Calculated properties

double perovskite Sr₂AlSbO₆
functional: r2SCAN+rVV10
total magnetic moment: 0.00 μB per formula unit

cubic perovskite PbVO₃
functional: SCAN
remark: doubtful
total magnetic moment: 1.00 μB per formula unit

Fe₂CrO₆ (C2, monoclinic)
functional: r2SCAN+U
total magnetic moment: 0.00 μB per formula unit

Hf₅CuSn₃ (P6₃/mcm, hexagonal)
functional: r2SCAN meta-GGA
total magnetic moment: 0.00 μB per formula unit

Ti₅GeSi₂ (I4/mcm, tetragonal)
functional: r2SCAN meta-GGA
total magnetic moment: 0.00 μB per formula unit

KNbO₂ (P6₃/mmc, hexagonal)
functional: r2SCAN meta-GGA
total magnetic moment: 0.00 μB per formula unit

HfZrSe₂ (Pmmn, orthorhombic)
functional: r2SCAN+rVV10
total magnetic moment: 0.00 μB per formula unit

Ag₂Zn₃SiAs₄ (P1̄, triclinic)
functional: r2SCAN+rVV10
total magnetic moment: 0.00 μB per formula unit